First-principles data

At the r2SCAN+rVV10 level, CsSb2S4 (No. 2) shows a bulk/shear modulus ratio of 1.73, a longitudinal sound velocity of 3.02 km s⁻¹, a transverse sound velocity of 1.72 km s⁻¹, a mean sound velocity vm of 1.92 km s⁻¹, a ΘD of 188 K and a κL,min of 0.39 W/(m·K).
According to r2SCAN+rVV10, Nb2Pt (P4/nmm) has a DOS near EF (about ±0.4 eV) of 0.795 states/eV per atom.